First-principles data

## RuCo₂NiRh₂Al₆ (space group Pmm2, No. 25)
PBEsol+DMFT results
electronic heat capacity coefficient γ: 10.40 mJ/(mol K²)

## intermetallic CaPdAuSn₂ (space group P4/nmm, No. 129)
DFT-r2SCAN results
energy above hull: 87 meV/atom
cohesive energy: 3.82 eV/atom
states at Fermi level: 0.41 per eV per atom
unenhanced Sommerfeld coefficient: 4.75 mJ/(mol K²)
density: 8.36 g/cm³
formation energy with spin-orbit coupling: -0.597 eV/atom

## YAu₂Si₂ (yttrium gold silicide) (space group I4/mmm, No. 139)
DFT-r2SCAN results
lowest optical phonon at the zone centre (negative if imaginary): 44.38 cm⁻¹
mean linear thermal expansion coefficient at 300 K: 13.91 10⁻⁶/K
mean Grüneisen parameter at 300 K: 2.509
heat capacity at constant pressure at 300 K: 120.05 J/(mol K)
entropy at 298.15 K: 187.80 J/(mol K)

## Ru₂IrO₆ (ruthenium iridium oxide) (space group P-3m1, No. 164), (0001) surface, 8.2 Å film
PBEsol+DMFT results
electronic heat capacity coefficient γ: 8.433 mJ/(mol K²)

## Ti2Nb2CN3 (space group P4mm)
PBEsol+DMFT results
electronic heat capacity coefficient γ: 8.640 mJ/(mol K²)

## Sr₃Ni₄P₄ (strontium nickel phosphide) (space group Immm, No. 71)
DFT-r2SCAN results
energy above hull: 79 meV/atom
cohesive energy: 4.28 eV/atom
states at Fermi level: 0.57 per eV per atom
unenhanced Sommerfeld coefficient: 14.9 mJ/(mol K²)
density: 5.36 g/cm³

## intermetallic CaIn₂Ga₂ (space group I4/mmm, No. 139)
DFT-r2SCAN results
energy above hull: 40 meV/atom
cohesive energy: 2.86 eV/atom
states at Fermi level: 0.24 per eV per atom
unenhanced Sommerfeld coefficient: 2.80 mJ/(mol K²)
density: 5.73 g/cm³

## intermetallic SrCoAl₄ (space group Pmma, No. 51)
DFT-r2SCAN results
energy above hull: 26 meV/atom
cohesive energy: 3.84 eV/atom
states at Fermi level: 0.36 per eV per atom
unenhanced Sommerfeld coefficient: 5.04 mJ/(mol K²)
density: 3.74 g/cm³

## Pt₃Zn crystal
DFT-r2SCAN results
volume change on forming from the elements: -2.00 %
heat of formation: -140.64 kJ/mol
energy above competing phases: -18.60 kJ/mol
Young's modulus: 203.100 GPa
bulk modulus: 235.0 GPa
shear modulus: 74.9 GPa

## intermetallic CaYPt₄In₂ (space group P-6m2, No. 187)
DFT-r2SCAN results
energy above hull: 40 meV/atom
cohesive energy: 5.16 eV/atom
states at Fermi level: 0.37 per eV per atom
unenhanced Sommerfeld coefficient: 7.04 mJ/(mol K²)
density: 11.65 g/cm³
formation energy with spin-orbit coupling: -0.909 eV/atom

## intermetallic Pt₂Ag₅Au₄ (space group P2/m, No. 10)
DFT-r2SCAN results
energy above hull: 74 meV/atom
cohesive energy: 3.58 eV/atom
states at Fermi level: 0.31 per eV per atom
unenhanced Sommerfeld coefficient: 8.0 mJ/(mol K²)
density: 14.89 g/cm³
formation energy with spin-orbit coupling: 0.002 eV/atom

## intermetallic Ni₄Cu₃ (space group I4/mmm, No. 139), on the lattice of Zn4Cu3
PBEsol+DMFT results
electronic heat capacity coefficient γ: 70.14 mJ/(mol K²)

## orthorhombic Ca₂Si (space group Pnma, No. 62)
r2SCAN, harmonic results
ratio of the lowest phonon gap's upper edge to its lower (1 if there is no gap) by r2SCAN: 1
zero-point energy by r2SCAN: 32.1 meV per atom
vibrational entropy at 298 K by r2SCAN: 96.9 J/(mol K)

## Sr₂GaTiO₆ (strontium gallium titanium oxide) (space group Fm-3m, No. 225)
DFT-r2SCAN results
energy above hull: 69 meV/atom
cohesive energy: 5.65 eV/atom
states at Fermi level: 0.41 per eV per atom
unenhanced Sommerfeld coefficient: 9.6 mJ/(mol K²)
density: 5.42 g/cm³

## Si₂₉.₈B₇.₅O₄₆.₄N₁₆.₃ glass
r2SCAN+rVV10 results
remark: a learned potential made the glass; the cells have voids
vibrational entropy at 300 K: 1.49 k_B per atom
zero-point energy: 112 meV/atom

## Mo₂N (molybdenum nitride) (space group Pmmn, No. 59)
DFT-r2SCAN results
energy above hull: 2 meV/atom
cohesive energy: 5.71 eV/atom
states at Fermi level: 0.33 per eV per atom
unenhanced Sommerfeld coefficient: 2.34 mJ/(mol K²)
density: 9.53 g/cm³
lab value: Mo2N (cubic, Fm-3m): density 9.46 g/cm³ (298 K)

## TaNiSi (tantalum nickel silicide) (space group Pnma, No. 62)
DFT-r2SCAN results
energy above hull: 0.0 meV/atom
cohesive energy: 6.47 eV/atom
states at Fermi level: 0.53 per eV per atom
unenhanced Sommerfeld coefficient: 3.72 mJ/(mol K²)
density: 11.19 g/cm³
formation energy with spin-orbit coupling: -0.714 eV/atom

## Zr2RhAu3 (space group P4mm)
r2SCAN, harmonic, at constant volume results
harmonic heat capacity at 298 K by r2SCAN: 145.2 J/(mol K)

## Pt₈In₂As (platinum indium arsenide) (space group P4/mmm, No. 123)
DFT-r2SCAN results
energy above hull: 0.0 meV/atom
cohesive energy: 5.24 eV/atom
states at Fermi level: 0.49 per eV per atom
unenhanced Sommerfeld coefficient: 12.9 mJ/(mol K²)
density: 17.24 g/cm³
formation energy with spin-orbit coupling: -0.376 eV/atom

## AgPdMoO₅ (silver palladium molybdenum oxide) (space group C2/c, No. 15)
DFT-r2SCAN results
energy above hull: 111 meV/atom
cohesive energy: 4.51 eV/atom
states at Fermi level: 0.27 per eV per atom
unenhanced Sommerfeld coefficient: 5.04 mJ/(mol K²)
density: 5.25 g/cm³

## Ga₄O₅ (gallium oxide) (space group C2/m, No. 12)
PET-MAD, harmonic, on a structure that the potential relaxed and DFT didn't results
ratio of the lowest phonon gap's upper edge to its lower (1 if there is no gap) by a learned potential: 1
zero-point energy by a learned potential: 67.8 meV per atom
vibrational entropy at 298 K by a learned potential: 170.1 J/(mol K)

## intermetallic Mg₄Ta₂Pd₃Ir₃ (space group P4/mmm, No. 123)
PBEsol+DMFT results
electronic heat capacity coefficient γ: 18.42 mJ/(mol K²)

## Zr₂GeAs₃ (space group P-4m2, No. 115)
DFT-r2SCAN results
energy above hull: 29 meV/atom
cohesive energy: 4.87 eV/atom
states at Fermi level: 0.30 per eV per atom
unenhanced Sommerfeld coefficient: 4.26 mJ/(mol K²)
density: 6.97 g/cm³

## MoW₂Se₃Te₃ (space group P3m1, No. 156)
PBEsol+DMFT results
electronic heat capacity coefficient γ: 6.912 mJ/(mol K²)

## AuAlTe (space group C2/m)
r2SCAN+rVV10 results
energy above hull: 59 meV/atom
cohesive energy: 3.70 eV/atom
states at Fermi level: 0.08 per eV per atom
unenhanced Sommerfeld coefficient: 0.60 mJ/(mol K²)
density: 8.00 g/cm³
formation energy with spin-orbit coupling: -0.347 eV/atom

## CaIrAs (calcium iridium arsenide) (space group I4₁md, No. 109)
DFT-r2SCAN results
energy above hull: 27 meV/atom
cohesive energy: 4.89 eV/atom
states at Fermi level: 0.44 per eV per atom
unenhanced Sommerfeld coefficient: 3.12 mJ/(mol K²)
density: 8.10 g/cm³
formation energy with spin-orbit coupling: -0.849 eV/atom

## intermetallic Ti₅Ru (space group P6₃/mmc, No. 194)
DFT-r2SCAN results
energy above hull: 119 meV/atom
cohesive energy: 5.12 eV/atom
states at Fermi level: 1.02 per eV per atom
unenhanced Sommerfeld coefficient: 14.46 mJ/(mol K²)
density: 5.62 g/cm³

## non-crystalline cobalt-tungsten-boron (70 at.% Co, 14 at.% W and 16 at.% B)
DFT-r2SCAN results
remark: a learned potential made the glass
vibrational entropy at 300 K: 3.26 k_B per atom
zero-point energy: 44.8 meV/atom

## SnV₂S₅Te (space group P3m1, No. 156), +1% biaxial strain in the (0001) plane
PBEsol+DMFT results
electronic heat capacity coefficient γ: 45.990 mJ/(mol K²)

## Y4C3 (space group I-43d)
DFT-r2SCAN results
vibrational entropy (50 K): 14.7 J/(mol K)
vibrational entropy (100 K): 53.2 J/(mol K)
vibrational entropy (200 K): 124.6 J/(mol K)
vibrational entropy (298 K): 180.6 J/(mol K)
vibrational entropy (600 K): 291.9 J/(mol K)
vibrational entropy (1000 K): 378.7 J/(mol K)

## ScCrO₄ (scandium chromium oxide) (space group Fddd, No. 70)
r2SCAN+U results
vibrational entropy (50 K): 5.4 J/(mol K)
vibrational entropy (100 K): 25.2 J/(mol K)
vibrational entropy (200 K): 73.8 J/(mol K)
vibrational entropy (298 K): 114.0 J/(mol K)
vibrational entropy (600 K): 202.2 J/(mol K)
vibrational entropy (1000 K): 274.2 J/(mol K)

## Ba3Sc4O9 (space group R-3)
DFT-r2SCAN results
vibrational entropy (50 K): 30 J/(mol K)
vibrational entropy (100 K): 102 J/(mol K)
vibrational entropy (200 K): 250 J/(mol K)
vibrational entropy (298 K): 370 J/(mol K)
vibrational entropy (600 K): 619 J/(mol K)
vibrational entropy (1000 K): 816 J/(mol K)